First-principles data

Compound  Symmetry  Theory  Calculated E_gap [eV]
PbZrO4  P2/c  G0W0 with spin-orbit coupling  3.39